| Compound | Symmetry | Case | Method | Remark | Result |
|---|---|---|---|---|---|
| Nb2NiSe6 | C2/m | - | r2SCAN+rVV10 | - | crystal density 6.18 g cm⁻³; cohesive energy per atom 4.56 eV/atom; D(EF) 0.512 per eV per atom |
| H-type La2Si2O7 | P-1 | native lanthanum interstitial, in the growth limit that most favours this defect | r2SCAN with HSE06 band edges | further charges may be stable | formation energy with the Fermi level at midgap 3.47 eV |
| Sr3AlP3 | Cmce | - | r2SCAN+rVV10 | - | stiffness matrix element C44 32.1 GPa; stiffness matrix element C55 24.8 GPa; stiffness matrix element C66 26.6 GPa |
| NdMoO4Br | P-1 | niobium dopant on a molybdenum site, 2i Wyckoff site with reduced coordinates (0.27, 0.59, 0.63) | r2SCAN with HSE06 band edges | further charges may be stable | 0–0 transition energy for electron capture starting from charge state 0 1.99 eV; reorganization energy for electron capture by the q = 0 defect 1.04 eV; mean energy of the phonons coupled to electron capture by a center of charge 0 24 meV; lower-bound Huang-Rhys factor for capture of an electron by the defect with charge 0 44.3; classical barrier for nonradiative electron capture in the 0 charge state 0.21 eV; emission peak energy for radiative electron capture in charge state 0 0.94 eV |
| Ba4Zr3TiO12 | I4mm | holes | HSE06 with spin–orbit coupling | - | Seebeck coefficient S at T = 600 K and doping concentration 1e+18 cm⁻³ 803 μV/K; Seebeck coefficient S at T = 600 K and doping concentration 1e+19 cm⁻³ 604 μV/K; Seebeck coefficient S at T = 600 K and doping concentration 1e+20 cm⁻³ 406 μV/K; Seebeck coefficient S at T = 600 K and doping concentration 1e+21 cm⁻³ 212 μV/K |
| LaMg2SnN | P4/mmm | - | DFT (r2SCAN) | - | stiffness matrix element C11 121 GPa; stiffness matrix element C12 70.1 GPa; stiffness matrix element C13 35.5 GPa; stiffness matrix element C33 174 GPa; stiffness matrix element C44 56.7 GPa; stiffness matrix element C66 91.7 GPa |
| GeSbTe3 | R3m | - | rVV10 | without LO-TO splitting | highest-frequency Γ mode without LO–TO splitting 171 cm-1 |
| Li2Mn2GeAs | P4mm | - | DFT (r2SCAN) | - | average volume per atom 17.0 Å3/atom |